Simulation summary

Formula; Symmetry; Functional; Result
UOsGa5; P4/mmm; r2SCAN; "unit cell volume 127.4 Å³; number of formula units Z 1; volume per atom 18.20 Å³"
Sc2AsPO8; Amm2; LDA; "unit cell volume 279.8 Å³; number of atoms in the cell 24"
Bi4As2SeS3; Cm; r2SCAN; "unit cell volume 542.7 Å³; number of formula units Z 2"
Ag3BS3; R3; r2SCANh; "unit cell volume (hexagonal axes) 418.1 Å³; number of atoms in the cell 21"
MgZn2Se2S; Cm; HSE06; "unit cell volume 276.0 Å³; number of atoms in the cell 12"
SnGeSe2; Pmn2_1; r2SCAN+rVV10; "unit cell volume 202.5 Å³; number of formula units Z 2; volume per atom 25.32 Å³"
TaHg3; P-6m2; PET-OMat-S (machine-learned potential); "unit cell volume 85.92 Å³; number of atoms in the cell 4; volume per atom 21.48 Å³"
RbVF3; Fd-3m; r2SCAN+U; unit cell volume (Z = 16) 1332 Å³